Q: What does PBE give for SrPb2WO6 [P2_1/c]?
A: The net magnetization is 0.0 μB per atom.

Q: What does r2SCAN give for CuGaO3 [R-3]?
A: The density is 6.28 g cm⁻³ and the cohesive energy per atom is 4.33 eV/atom.

Task: estimate the r2SCAN result for TcMnAs [P-62m].
Answer: net magnetization 1.3 μB per atom

Task: estimate the PBEsol result for antifluorite K2Te (at 1.5 GPa).
Answer: polycrystalline shear modulus in the Voigt-Reuss-Hill approximation 6.74 GPa, VRH Young's modulus 18.30 GPa, elastic constant C11 30.53 GPa, elastic constant C12 16.86 GPa and elastic constant C44 6.68 GPa